Tl6SI4 (P4/mnc) by DFT (r2SCAN) => unit cell volume (22 atoms) 853.6 Å³, volume per atom 38.80 Å³
Cu2ZnSnS4 (I-4) by vdW-DF2 => unit cell volume (16 atoms) 357.1 Å³, volume per atom 22.32 Å³
CSi3 (P2/m) by GFN1-xTB (tight binding) (remark: doubtful: it relaxed to a cell whose proportions differ from the given one's by over 8%) => unit cell volume (Z = 2) 119.9 Å³
Ba2TiSnO6 (Fm-3m) by DFT (r2SCAN) => unit cell volume (40 atoms) 536.0 Å³
ZnHfN (P3m1) by DFT (r2SCAN) => unit cell volume 126.1 Å³, number of atoms in the cell 9
Li4TiO4 (Cmcm) by DFT-PBEsol => unit cell volume 355.6 Å³, number of formula units Z 4, volume per atom 9.876 Å³
Sr3CaSi8 (R32) by DFT (r2SCAN) => unit cell volume (hexagonal axes) 822.9 Å³, number of formula units Z 3, volume per atom 22.86 Å³
MnFeSi2 (Fm-3m) by DFT-PBEsol => unit cell volume (16 atoms) 166.1 Å³
Sr2SnPbO6 (P4mm) by DFT (LDA) => unit cell volume (Z = 1) 143.4 Å³
SrAu4Sb4 (I4/m) by DFT-PBEsol (remark: doubtful: the cell's symmetry or starting geometry may have kept it from a lower structure) => unit cell volume (18 atoms) 485.2 Å³
rock-salt NbC by SevenNet-0 (machine-learned potential) => unit cell volume (8 atoms) 91.41 Å³
Zr3NiO (Cmcm) by hybrid DFT (HSE06) => unit cell volume 318.1 Å³, number of formula units Z 4, volume per atom 15.91 Å³